1. tetragonal BaRh<sub>2</sub>P<sub>2</sub> (barium rhodium phosphide) (I4/mmm, No. 139): MS2 volume of the unit cell (10 atoms) 195.2 Å³
2. monoclinic Ag<sub>4</sub>SiGeSe<sub>6</sub> (Cm, No. 8): r2SCAN volume of the unit cell 605.5 Å³, number of formula units Z 2
3. Sc12Hf11WN24 (P-3m1): r2SCAN volume of the unit cell (48 atoms) 546.2 Å³
4. monoclinic Na<sub>2</sub>SrSiSSe<sub>3</sub> (Cm, No. 8): HSE06 volume of the unit cell (Z = 2) 396.6 Å³
5. tetragonal Ba<sub>8</sub>NiSi (barium nickel silicide) (P4/nmm, No. 129): r2SCAN volume of the unit cell (Z = 2) 1067 Å³
6. tetragonal K<sub>2</sub>PdCl<sub>4</sub> (potassium palladium chloride) (P4/mmm, No. 123): r2SCAN+rVV10 volume of the unit cell 196.4 Å³, number of atoms in the cell 7
7. trigonal intermetallic BaGa<sub>4</sub>Sn (P3m1, No. 156): PBEsol volume of the unit cell 140.9 Å³, number of formula units Z 1
8. hexagonal intermetallic CoRhAl<sub>6</sub> (P-6m2, No. 187): PET-OMat-S (machine-learned potential) volume of the unit cell 119.3 Å³, number of atoms in the cell 8